Simulation summary

According to r2SCAN, against HSE06's band edges, vanadium on the hafnium site in Hf$_2$(CN$_2$)N$_2$ (space group #164) has a donor transition level below the conduction band minimum of 1.41 eV, an acceptor CTL w.r.t. VBM of 2.38 eV, an energy separation between the deepest defect level and the nearest band edge of 1.41 eV, a defect luminescence band maximum of 1.29 eV and a classical capture barrier of 0.50 eV. At the r2SCAN, against HSE06's band edges level, a carbon interstitial defect (C$_{\mathrm{i}}$) in ZnSnAsP (space group #24) shows a donor transition level below the conduction band minimum of 0.68 eV, an acceptor CTL w.r.t. VBM of 0.83 eV and an energy separation between the deepest defect level and the nearest band edge of 0.46 eV. At the r2SCAN+rVV10, against HSE06's band edges level, molybdenum on the vanadium site (Mo$_{\mathrm{V}}$) in vanadium pentoxide (space group #62) shows a donor transition level below the conduction band minimum of 0.89 eV and an energy separation between the deepest defect level and the nearest band edge of 0.89 eV. According to r2SCAN, against HSE06's band edges, a chlorine interstitial defect (Cl$_{\mathrm{i}}$) in TbCuW$_2$O$_8$ (space group #2) (remark: 4f levels left out) has a donor transition level below the conduction band minimum of 1.90 eV, an acceptor CTL w.r.t. VBM of 1.30 eV and an energy separation between the deepest defect level and the nearest band edge of 1.30 eV. At the r2SCAN, against HSE06's band edges level, In on Zr's site in Zr3N4 (space group Pnma) shows a donor transition level below the conduction band minimum of 1.78 eV, an acceptor CTL w.r.t. VBM of 0.20 eV and an energy separation between the deepest defect level and the nearest band edge of 0.20 eV. At the a hydrogen-like model (on r2SCAN's band mass) level, interstitial Be in Hg3CdSe4 (space group Pmn21) (remark: a hydrogen-like estimate) shows a donor transition level below the conduction band minimum of 0.00 eV. According to r2SCAN, against HSE06's band edges, a bromine interstitial defect (Br$_{\mathrm{i}}$) in γ-yttrium disilicate has a donor transition level below the conduction band minimum of 4.33 eV, an acceptor CTL w.r.t. VBM of 2.47 eV and an energy separation between the deepest defect level and the nearest band edge of 2.47 eV. At the r2SCAN, against HSE06's band edges level, interstitial As in 3R β-CuSCN (space group R3m) shows a donor transition level below the conduction band minimum of 3.32 eV, an acceptor CTL w.r.t. VBM of 1.04 eV and an energy separation between the deepest defect level and the nearest band edge of 1.04 eV. At the r2SCAN, against HSE06's band edges level, interstitial H in Na2Cu2MgZnTe4 (space group Pm) shows a donor transition level below the conduction band minimum of 1.42 eV, an acceptor CTL w.r.t. VBM of 0.05 eV, an energy separation between the deepest defect level and the nearest band edge of 0.05 eV and a formation energy of interstitial H⁺ with the Fermi level at the valence band maximum of 1.66 eV. At the r2SCAN, against HSE06's band edges level, copper on the scandium site (Cu$_{\mathrm{Sc}}$) in Sc$_2$Ti$_2$O$_7$ (space group #12) shows a donor transition level below the conduction band minimum of 4.23 eV, a depth of the deepest Cu level of 2.02 eV and an acceptor CTL w.r.t. VBM of 2.02 eV. At the r2SCAN+rVV10, against HSE06's band edges level, aluminum on the sulfur site (Al$_{\mathrm{S}}$) in KSO$_2$Br (space group #59) shows a donor transition level below the conduction band minimum of 1.74 eV. According to r2SCAN, against HSE06's band edges, chromium on the aluminum site (Cr$_{\mathrm{Al}}$) in wurtzite aluminum nitride has a donor transition level below the conduction band minimum of 2.70 eV, an acceptor CTL w.r.t. VBM of 3.94 eV and an energy separation between the deepest defect level and the nearest band edge of 2.70 eV. At the r2SCAN, against HSE06's band edges level, N on O's site in CaTa4O11 (space group P6322) shows a donor transition level below the conduction band minimum of 2.76 eV, an acceptor CTL w.r.t. VBM of 2.35 eV and an energy separation between the deepest defect level and the nearest band edge of 2.35 eV. At the r2SCAN, against HSE06's band edges level, manganese on the magnesium site (Mn$_{\mathrm{Mg}}$) in magnesium chromate (space group #63) shows a donor transition level below the conduction band minimum of 1.75 eV and an energy separation between the deepest defect level and the nearest band edge of 1.75 eV. According to r2SCAN, against HSE06's band edges, Ca on Lu's site in M'-LuTaO4 (space group P2/c) has a donor transition level below the conduction band minimum of 4.98 eV, an acceptor CTL w.r.t. VBM of 0.77 eV and an energy separation between the deepest defect level and the nearest band edge of 0.77 eV.